Computed values

CRu [Immm, orthorhombic] was studied in PBEsol+DMFT, where its linear specific heat coefficient γ equals 2.674 mJ/(mol K²).
HfRh₂Zn [Fm-3m, cubic] was studied in PBEsol+DMFT, where its linear specific heat coefficient γ equals 2.080 mJ/(mol K²).
Within PBEsol+DMFT, RhV [Pm-3m, cubic] is found to have a linear specific heat coefficient γ of 27.96 mJ/(mol K²).
Co₂Ni₂Ru [R-3m, rhombohedral] (+0.8% (0001) biaxial strain) was studied in PBEsol+DMFT, where its linear specific heat coefficient γ equals 63.50 mJ/(mol K²).
GeHfV [P4/nmm, tetragonal] was studied in PBEsol+DMFT, where its linear specific heat coefficient γ equals 3.342 mJ/(mol K²).
Within PBEsol+DMFT, Fe₃Ni [P6₃/mmc, hexagonal] (at a pressure of 8 GPa) is found to have a linear specific heat coefficient γ of 38.732 mJ/(mol K²).
LaN₂Ti [P4/mmm, tetragonal] (fixed LaMoN₂ cell) was studied in PBEsol+DMFT, where its linear specific heat coefficient γ equals 3.264 mJ/(mol K²).
Within PBEsol+DMFT, NiAs-type NbS [P63/mmc] (at 7.5 GPa) is found to have a linear specific heat coefficient γ of 3.494 mJ/(mol K²).
Within PBEsol+DMFT, Pt₂RhSn [P4/mmm, tetragonal] (uniaxial strain ε = -2.4% along [110]) is found to have a linear specific heat coefficient γ of 7.256 mJ/(mol K²).
Within PBEsol+DMFT, V [Im-3m] is found to have a linear specific heat coefficient γ of 5.527 mJ/(mol K²). In experiments on it, the Sommerfeld coefficient is 9.26 mJ/(mol K²) (low-temperature calorimetry).
Within PBEsol+DMFT, FeNi₂Ta [I4/mmm, tetragonal] is found to have a linear specific heat coefficient γ of 40.76 mJ/(mol K²).
BFe₂SiY [I4mm, tetragonal] was studied in PBEsol+DMFT, where its linear specific heat coefficient γ equals 47.770 mJ/(mol K²).
Within PBEsol+DMFT, ordered Hf₀.₅Ti₁.₅P [I4mm, tetragonal] is found to have a linear specific heat coefficient γ of 4.578 mJ/(mol K²).
Within PBEsol+DMFT, Al₃Co₂Cu [P4/mmm, tetragonal] is found to have a linear specific heat coefficient γ of 7.374 mJ/(mol K²).
Si₆Ti₂W [C222, orthorhombic] (fixed WMo₂Si₆ cell) was studied in PBEsol+DMFT, where its linear specific heat coefficient γ equals 6.579 mJ/(mol K²).
Co₃RuW₂ [R-3m, rhombohedral] (fixed Nb₂RuCo₃ cell) was studied in PBEsol+DMFT, where its linear specific heat coefficient γ equals 32.238 mJ/(mol K²).
FeCuGa2 [P4/mmm] (+2.4% uniaxial strain along [001]) was studied in PBEsol+DMFT, where its linear specific heat coefficient γ equals 29.876 mJ/(mol K²).
C₂GeMn₆Si [I-42m, tetragonal] (+1% (001) biaxial strain) was studied in PBEsol+DMFT, where its linear specific heat coefficient γ equals 211.2 mJ/(mol K²).
Within PBEsol+DMFT, the (11-20) surface plane of AuCoIn₂Sb₂ [R-3m, rhombohedral] (6.7 Å thin film) is found to have a linear specific heat coefficient γ of 12.552 mJ/(mol K²).
Al₃CoPt₂ [P4/mmm, tetragonal] was studied in PBEsol+DMFT, where its linear specific heat coefficient γ equals 9.972 mJ/(mol K²).
The (101) surface of NiAuSn4 [P4/mmm] (3.7 Å film) was studied in PBEsol+DMFT, where its linear specific heat coefficient γ equals 7.656 mJ/(mol K²).
Co₄IrTa [F-43m, cubic] (-1.5% (001) biaxial strain) was studied in PBEsol+DMFT, where its linear specific heat coefficient γ equals 69.48 mJ/(mol K²).
CaCo₂MgSi₂ [P-3m1, trigonal] (at a pressure of 3 GPa) was studied in PBEsol+DMFT, where its linear specific heat coefficient γ equals 17.478 mJ/(mol K²).
Within PBEsol+DMFT, AlO₂Pd [R-3m, rhombohedral] is found to have a linear specific heat coefficient γ of 1.380 mJ/(mol K²).
A 2D sheet of NbS₅V [P2₁/m, monoclinic] (1 ML) was studied in PBEsol+DMFT, where its linear specific heat coefficient γ equals 8.701 mJ/(mol K²).
VW [Cmmm, orthorhombic] was studied in PBEsol+DMFT, where its linear specific heat coefficient γ equals 5.378 mJ/(mol K²).
Al₂CoHf₂Ir₂Ni [P-4m2, tetragonal] (uniaxial strain ε = +1% along [100]) was studied in PBEsol+DMFT, where its linear specific heat coefficient γ equals 22.616 mJ/(mol K²).
CoGa₃Ni₂ [P4/mmm, tetragonal] was studied in PBEsol+DMFT, where its linear specific heat coefficient γ equals 7.056 mJ/(mol K²).
Li2NiBr5 [Cm] was studied in PBEsol+DMFT, where its linear specific heat coefficient γ equals 7.888 mJ/(mol K²).
Within PBEsol+DMFT, Co₃IrMo₁₂ [Fm-3, cubic] is found to have a linear specific heat coefficient γ of 92.40 mJ/(mol K²).
CoS [P42/mmc] was studied in PBEsol+DMFT, where its linear specific heat coefficient γ equals 9.306 mJ/(mol K²).
Fe₂PbSn₃ [Fmm2, orthorhombic] was studied in PBEsol+DMFT, where its linear specific heat coefficient γ equals 138.36 mJ/(mol K²).